First-principles data

Calculations on trigonal ordered NbTe1.5S0.5 (P3m1, #156) with r²SCAN+rVV10 yield an energy above hull of 61 meV/atom, a cohesive energy of 4.71 eV/atom, a states at Fermi level of 0.48 per eV per atom, an unenhanced Sommerfeld coefficient of 3.39 mJ/(mol K²), a density of 6.49 g/cm³ and a formation energy with spin-orbit coupling of -0.686 eV/atom.